First-principles data

formula, symmetry, case, measured, method, remark, result
zinc-blende ZnS, -, +0.8% biaxial strain in the (001) plane, "unstrained ZnS (zincblende, F-43m): electron mass 0.34 m_e (average mass at zone centre)", PBE, -, effective mass of electrons 0.18 mₑ
trigonal TiFeCo2Al2, P3m1, -, -, PBE, -, V/N 12.0 A^3/atom
cubic YAuSb, F-43m, -, -, r²SCAN, -, ΔEf -0.81 eV per atom
hexagonal Na2Bi, P-62c, -, -, r²SCAN, -, ρ_calc 4.83 g/cc; energy above the convex hull of competing phases 7 meV/atom; cohesive energy 1.94 eV per atom; density of states at the Fermi energy 0.21 per eV per atom
tetragonal Cs2PdClF5, I4mm, -, -, HSE06, -, theoretical direct band gap 3.65 eV
rhombohedral BiAlO3, R3c, -, -, HSE06, -, theoretical band gap 4.10 eV
cubic CaRh2Sn, Fm-3m, -, -, r²SCAN, -, V/N 17.5 A^3/atom
orthorhombic potassium ferrate(V), Pnma, "double counting: following, kelvin: 600", -, "PBEsol+DMFT at 600 K, paramagnetic", -, "DMFT-calculated electronic gap of the paramagnet 0.0 eV; maximum persistent local moment μ_loc (one Cartesian component, paramagnetic DMFT) 2.7 μ_B; largest DMFT instantaneous on-site magnetic moment (z component) 2.96 μ_B"
cubic Li2PdBi, F-43m, -, -, r²SCAN, -, V/N 17.5 A^3/atom
orthorhombic UCr2B6, Immm, -, -, r²SCAN, -, V/N 9.0 A^3/atom
ZrNiGe half-Heusler, -, -, -, PBEsol, -, B0 152 GPa
tetragonal RbInS2, I-42d, -, -, r²SCAN, -, ΔEf -1.13 eV per atom
Ba3Al2Si2, -, "(010)-cut slab, about 10 Å thick", -, PBE, -, lattice parameter a 4.306 Å; unit-cell edge length b 20.05 Å; average nearest-neighbor distance 2.882 Å; geometric thickness (center to center of the outermost atoms) 8.371 Å
orthorhombic Y2(CO3)2(SO4), P2_12_12, -, -, r²SCAN, -, theoretical band gap 6.05 eV
tetragonal NiIr3, P4/mmm, -, -, r²SCAN, -, B0 334 GPa
tetragonal CsVF4, P4/mbm, -, -, r2SCAN+U, the magnetic order is undecided, total magnetic moment per atom 0.33 μB per atom